r2SCAN+rVV10 gives C3H6AuIN2S (space group P21/c) an elastic constant (C46) of 2.6 GPa.
HSE06 gives triclinic Be1 Fe2 O6 Pa1 (space group #1) a calculated band gap of 1.9 eV.
r2SCAN predicts that Ca3Pt8Ga (space group R3m) has a density of 13.2 g/cm³.
r2SCAN+rVV10 and HSE06 gives monoclinic As1 Cu1 F5 (space group #15) a highest polar longitudinal frequency of 688 cm-1.
r2SCAN+rVV10 gives orthorhombic Ba1 Gd2 Te4 (space group #62) (evaluated at temperature T = 600 K) a frequency below which heat is carried (50%) of 31 cm-1 and a frequency below which heat is carried (90%) of 80 cm-1.
r2SCAN+rVV10 gives orthorhombic Ag1 Ca1 Te3 Y1 (space group #62) a volume of 30 Å³/atom.
HSE06 gives amorphous Ge21As7Te72 (remark: a learned potential made the glass) a calculated gap without tail states of 1.317 eV.
HSE06 + SOC predicts that the junction between GaSb0.9375As0.0625 and AlSb0.75P0.25 (substrate: GaSb(001)) has a hole barrier from the first layer into the second of 0.520 eV, a calculated first layer's gap of 0.500 eV and a calculated second layer's gap of 1.188 eV.
MACE-MPA-0 (machine-learned potential) predicts that monoclinic Lu2 N4 Nb1 O2 Ta1 (space group #6) (remark: without LO-TO splitting) has a highest zone-center phonon frequency of 778 cm-1.
HSE06 gives amorphous Si68Sr32 oxynitride with 14% N (remark: a learned potential made the glass) a calculated gap with tail states of 4.508 eV.
r2SCANh gives rhombohedral Bi1 La3 O6 (space group #148) a calculated band gap of 3.8 eV.
r2SCAN predicts that orthorhombic Ga2 In1 Sc6 (space group #71) has a mean Bader charge (Sc) of 1.14 e, a mean Bader charge (In) of -2.46 e and a mean Bader charge (Ga) of -2.18 e.
r2SCAN+rVV10 gives Sr4YS5 (space group I4/m) a volume of 26 Å³/atom.
SevenNet-l3i5 (machine-learned potential) predicts that rhombohedral zinc metagermanate (space group #155) has a formation energy of -1.5 eV/atom.
r2SCAN predicts that orthorhombic Hf2 N4 Y1 Zr1 (space group #74) has an electrons per atom (filled shells, Y 4d) of 1.7, a band centre from the Fermi level (filled shells, Y 4d) of -4.28 eV, an electrons per atom (filled shells, Hf 5d) of 2.2, a band centre from the Fermi level (filled shells, Hf 5d) of -4.76 eV, an electrons per atom (filled shells, Zr 4d) of 2.5 and a band centre from the Fermi level (filled shells, Zr 4d) of -3.88 eV.
r2SCAN+rVV10 predicts that BaSrMgP2 (space group Cmc21) has a volume of 28 Å³/atom.
r2SCAN + SOC predicts that orthorhombic Co1 La4 Li1 O8 (space group #65) has an orbital moments (spins along c, Co) of 0.083 μB.
r2SCAN+rVV10 predicts that orthorhombic cesium tetrathioarsenate (space group #62) has a net magnetic moment of 0.0 μB/atom.
r2SCAN+rVV10 predicts that Fr2RbEuCl6 (space group R-3m) has a site moments (Eu) of 6.10 μB and a site moments (Cl) of -0.03 μB.
PET-OMat-S (machine-learned potential) predicts that Hg4CdSe2Te3 (space group Imm2) (+1% biaxial strain in the (010) plane) has a lowest optical phonon at the zone centre (negative if imaginary) of 20.85 cm⁻¹.
r2SCAN predicts that tetragonal Mn2 Sb1 Zn5 (space group #107) (remark: not the ground state) has a volume of 16 Å³/atom.
r2SCAN+rVV10 gives triclinic C4H8Li2O8 (space group #2) an exfoliation energy without relaxing the layer of 124.8 meV/Å², a layer spacing in the crystal of 8.64 Å and a shortest contact between layers of 1.60 Å.
HSE06 + SOC gives valence-band holes in orthorhombic Ag1 K2 S4 V1 (space group #70) a highest power factor over relaxation time (300 K) of 9.6 ×10¹⁰ W/(m K² s), a highest power factor over relaxation time (600 K) of 23 ×10¹⁰ W/(m K² s) and a highest power factor over relaxation time (900 K) of 37 ×10¹⁰ W/(m K² s).
r2SCAN gives orthorhombic Mg2 N3 P1 (space group #36) a net magnetic moment of 0.0 μB/atom.
r2SCAN predicts that tetragonal Ac1 N1 O1 Sr1 (space group #123) has a quadrupole coupling size (N) of 0.889 MHz and a highest NQR line (N) of 0.666 MHz.
a dielectric-dependent hybrid + SOC predicts that the junction between KNb0.5Ta0.5O3 and SrZrO3 (substrate: PrScO3(001)) (remark: this method failed a lab check: barrier for electrons) has an electron barrier from the first layer into the second of 2.179 eV.
r2SCAN predicts that monoclinic As2 Ca2 N1 Ru2 (space group #12) has a calculated band gap of 0.0 eV.
r2SCAN gives orthorhombic Cl1 F2 Na1 O2 (space group #63) a bulk modulus of 24 GPa.
r2SCAN + SOC gives orthorhombic B2 C3 Th2 (space group #58) (remark: The undoped crystal's own electrons and holes change the coefficient by 10 μV/K or more up to 10²¹ per cm³ at 300 K, up to 10²¹ at 600 K and up to 10²¹ at 900 K, and the second set's often at heavier doping and lower temperature too. Those values, of which some even have their sign reversed, hang on the overlap, and on giving electrons and holes the same relaxation time. r2SCAN can close a real gap. HSE06 gives these bands no gap) a undoped conductivity over relaxation time (300 K) of 170 ×10¹⁸ per Ω m s, a undoped conductivity over relaxation time (600 K) of 170 ×10¹⁸ per Ω m s and a undoped conductivity over relaxation time (900 K) of 180 ×10¹⁸ per Ω m s.
r2SCAN+rVV10 with dielectric-dependent hybrid r2SCAN band edges gives BeTe (110) [F-43m]/AlInAs2 (112) [P-4m2] [zincblende (110)] (remark: not checked against measurements) a valence offset (film less substrate) of -0.28 eV and a conduction offset (film less substrate) of 0.85 eV.
r2SCAN+rVV10 predicts that orthorhombic Ga1 Na1 Rb2 Sb2 (space group #72) has a bulk modulus of 20 GPa.
r2SCAN gives HgBe3Te4 (space group P-43m) a bulk modulus of 54 GPa.